DFT results

compound  symmetry  system  method  remark  result
monoclinic RhCuCsCl6  C2, No. 5  -  r²SCAN+rVV10  -  energy above the convex hull 61 meV atom⁻¹; cohesive energy of the solid 3.25 eV/atom; calculated density 3.32 g/cm³
tetragonal In4Pd5Sc  P4/mmm, No. 123  -  DFT (r2SCAN)  -  mean Bader charge on scandium atoms 1.64 e; mean Bader charge on palladium atoms -0.79 e; mean Bader charge on indium atoms 0.57 e
YbNi2P2  I4/mmm  -  DFT (r2SCAN)  -  nickel electric field gradient (V_zz) 1.19 ×10²¹ V/m²; EFG asymmetry parameter η at the Ni site 0.00; Ni quadrupolar coupling constant C_Q (absolute value) 4.67 MHz; maximum nickel nuclear quadrupole resonance (NQR) frequency 2.33 MHz; phosphorus electric field gradient (V_zz) 5.97 ×10²¹ V/m²; EFG asymmetry parameter η at the P site 0.00
orthorhombic MnCaN2  Pnma, No. 62  -  DFT (r2SCAN)  -  bulk modulus K 94 GPa
monoclinic InBiS3  P2_1/m, No. 11  -  r²SCAN+rVV10  -  closest In–S contact distance 2.61 angstrom; closest Bi–S contact distance 2.69 angstrom
CaPd3V4O12  R-3  -  r²SCAN+U  -  α_s (opaque sample) 69 %; fraction of daylight transmitted by a 10-nm-thick film 58 %; mean imaginary dielectric constant ε₂ due to interband transitions at wavelengths of 800 to 2500 nm 9.3
hexagonal Co4Zr2P3  P-62m, No. 189  -  DFT (r2SCAN)  -  fractional change in magnetic moment per fractional change in volume 6.63; incompressibility K 216 GPa
tetragonal SnHf5Ge2  I4/mcm, No. 140  -  DFT (r2SCAN)  -  mean imaginary dielectric constant ε₂ due to interband transitions at wavelengths of 800 to 2500 nm 29
triclinic MnBr2F8  P-1, No. 2  -  r²SCAN+rVV10  -  volume per atom 14.3 Å3/atom
trigonal NiY6Si2S14  P3, No. 143  -  r²SCAN and PBEsol+U  signs depend on the cell's orientation  piezoelectric constant e11 0.00 C m⁻²; piezoelectric constant e14 0.00 C m⁻²; piezoelectric constant e15 0.24 C m⁻²; piezoelectric constant e22 0.05 C m⁻²; piezoelectric constant e31 0.60 C m⁻²; piezoelectric constant e33 -2.05 C m⁻²
orthorhombic In2PdMg8  Immm, No. 71  -  DFT (r2SCAN)  -  volume per atom 21.4 Å3/atom
tetragonal Pd2La2O5  P4_2/m, No. 84  Pd interstitial (Pd(i)), defect formation energy minimized over growth conditions  r²SCAN with HSE06 band edges  further charges may be stable  formation energy ΔE_f with the Fermi level at the center of the bandgap 3.26 eV